| crystal | space group | system | functional | remark | result |
|---|---|---|---|---|---|
| yttrium orthoniobate | P2/c, No. 13 | - | DFT (PBEsol) | - | bulk modulus B 161 GPa |
| Cd2Au4Ce | I4/mmm, No. 139 | - | r2SCAN meta-GGA | - | bandgap calculated with spin–orbit coupling (SOC) 0.00 eV |
| Al3BC3 | P63cm, No. 185 | B vacancy, 4b position, (x, y, z) = (1/3, 2/3, 0.26), growth chemical potentials giving the defect its lowest E_form | r2SCAN with HSE06 band edges | further charges may be stable | defect formation energy of the +3 charge state for EF at the valence band edge 1.19 eV; defect formation energy of the +2 charge state for EF at the valence band edge 1.68 eV; defect formation energy of the +1 charge state for EF at the valence band edge 2.39 eV; defect formation energy of the 0 charge state for EF at the valence band edge 3.47 eV; defect formation energy of the -1 charge state for EF at the valence band edge 4.81 eV; defect formation energy of the -2 charge state for EF at the valence band edge 6.66 eV |
| Hf2MgSc2 | R-3m, No. 166 | - | r2SCAN meta-GGA | - | electron occupation of the 3d subshell per scandium atom 1.9; Sc 3d-band center vs. EF (occupied states) -1.02 eV; electron occupation of the 5d subshell per hafnium atom 3.1; Hf 5d-band center vs. EF (occupied states) -1.48 eV |
| vanadia | Pnma, No. 62 | Ti substituting for vanadium, Wyckoff position 4c at (0.07, 0.25, 0.11) | r2SCAN+rVV10 with HSE06 band edges | - | E_ZPL (electron capture, initial charge 0) 2.23 eV |
| V2O3F3 | Cm | - | r2SCAN+U+rVV10 | - | me* at 19° from a 0.88 m0; effective mass of electrons at an angle of 19° to the normal of the ab plane 2.1 m0 |
| Sr4SeS3 | C2/m, No. 12 | N substituting for Se | r2SCAN+rVV10 with HSE06 band edges | - | E_ZPL (electron capture, initial charge 0) 1.67 eV; lattice relaxation energy for electron capture by the 0 charge state 0.70 eV; average phonon energy ⟨ħω⟩ for electron trapping at a defect of charge 0 20 meV; lower bound on the electron–phonon coupling strength (Huang–Rhys S) for electron capture at defect charge 0 34.5; classical energy barrier to non-radiative electron capture by the defect in charge state 0 0.33 eV; free-to-bound emission peak (radiative electron capture, initial q = 0) 0.97 eV |
| Fe3MnB4 | Pmm2, No. 25 | - | HSE12 | - | D(E) averaged from about 0.4 eV below to about 0.4 eV above EF 0.193 states/eV per atom; spin polarization P close to the Fermi level -30.80 %; maximum local spin moment 2.972 Bohr magnetons |
| orthorhombic AGS | - | - | r2SCAN meta-GGA | - | electron Fröhlich parameter αe 0.429; conduction-band polaron binding energy 16 meV; electron polaron effective mass 0.20 m0; polaron binding energy for holes 37 meV; effective LO phonon energy ħω_LO 37 meV |
| YSc2AlInN5 | Cm | - | HSE06 hybrid DFT | doubtful: it includes the strain energy of another functional's geometry | mixing enthalpy with respect to Cm YSc2In2N5 and Cm YSc2Al2N5 19.02 meV/atom |
| Bi2OS2 | Cmc21 | electrons | r2SCAN + SOC | The undoped crystal's own electrons and holes change the coefficient by 10 μV/K or more up to 10¹⁸ per cm³ at 900 K, and the second set's often at heavier doping and lower temperature too. Those values hang on the gap, and on giving electrons and holes the same relaxation time. r2SCAN usually makes a gap too narrow. HSE06 gives these bands a gap of 1.29 eV | max. power factor/τ (Seebeck magnitude ≥ 100 μV/K, T = 300 K) 2.6 ×10¹⁰ W/(m K² s); max. power factor/τ (Seebeck magnitude ≥ 100 μV/K, T = 600 K) 7.4 ×10¹⁰ W/(m K² s) |
| V2ZrTiSi2 | I4mm, No. 107 | - | r2SCAN meta-GGA | - | ρ 5.335 g/cm^3; mean nearest-neighbour distance 2.589 Å; length of lattice vector a 3.621 Å; c 14.11 Å; average nearest-neighbor distance at the 8-coordinate V site 2.562 Å |
| AlOsNbMg | F-43m, No. 216 | - | HSE06 hybrid DFT | - | calculated Eg 0.78 eV |
| Sn2CaBaCl8 | P-1, No. 2 | - | r2SCAN+rVV10 | - | Sn–Cl nearest-neighbor distance 2.60 Å; Ca–Cl nearest-neighbor distance 2.73 Å; Ba–Cl nearest-neighbor distance 3.03 Å |
| CuRhZr2 | Amm2, No. 38 | - | r2SCAN meta-GGA | - | real part ε1 of the complex permittivity for 633 nm light -1.2; imaginary part of the dielectric function at 633 nm 18 |
| amorphous 50HfO2-27ZrO2-23SiO2 (mol%) | - | - | r2SCAN meta-GGA | a learned potential made the glass | static relative permittivity 14.751 |
| Co2YGe2 | I4/mmm, No. 139 | (001) plane strained biaxially by +3%, remaining dimensions unchanged | DFT-LDA | - | D(E) averaged from about 0.2 eV below to about 0.2 eV above EF 0.873 states/eV per atom; strain energy 25.87 meV/atom; average in-plane stress (tensile positive) 8.518 GPa |
| PaY3K3S8 | R-3m, No. 166 | - | r2SCAN+rVV10 | - | magnetisation μ0M 0.028 T |
| calcium magnesium disilicate | C2/c, No. 15 | Mg vacancy | r2SCAN with HSE06 band edges | - | (-1/-2) double acceptor level above the valence band 3.09 eV; (-1/-2) double acceptor level below the conduction band 3.41 eV |
| amorphous Ta2O5 | - | Os on Ta's site, mean over sites | HSE06 hybrid DFT | this method missed its lab check; a learned potential made the glass | vertical level position in the gap measured from EV, charge change -1 to 0 2.20 eV; vertical transition level (-1 → 0), depth below the conduction band minimum 2.69 eV; vertical level position in the gap measured from EV, charge change -1 to -2 4.46 eV; vertical transition level (-1 → -2), depth below the conduction band minimum 0.43 eV; vertical level position in the gap measured from EV, charge change -2 to -1 2.93 eV; vertical transition level (-2 → -1), depth below the conduction band minimum 1.95 eV |
| TaVF6 | R-3m | - | r2SCAN+U | - | principal EFG component Vzz at the Ta site -14.7 ×10²¹ V/m²; η of the EFG at Ta 0.00; absolute value of eQV_zz/h at the tantalum nucleus 1126 MHz; highest NQR transition frequency for Ta 241 MHz; principal EFG component Vzz at the V site 0.069 ×10²¹ V/m²; η of the EFG at V 0.00 |
| SnBiSe2Br | C2/m, No. 12 | - | r2SCAN+rVV10 | - | ρ 6.27 g/cm^3; signed distance to the hull of all other phases (positive above) 41 meV/atom; E_coh 3.11 eV/atom |
| Zn3Mo | Pm-3m, No. 221 | - | G0W0@r2SCAN | - | hot-electron lifetime at 2 eV (G0W0) 6.2 fs; inelastic mean free path (IMFP) of 2 eV electrons from G₀W₀ 4.2 nm; inelastic mean free path (IMFP) of 5 eV electrons from G₀W₀ 1.9 nm; G0W0 quasiparticle lifetime of holes 2 eV below the Fermi level 8.6 fs; inelastic scattering length of holes at 2 eV in the G0W0 approximation 2.7 nm |
| Bi2TbO4Br | P4/mmm, No. 123 | Tb vacancy, growth conditions most conducive to defect formation | r2SCAN with HSE06 band edges | further charges may be stable | defect formation energy of the -3 charge state for EF at the valence band edge 8.31 eV |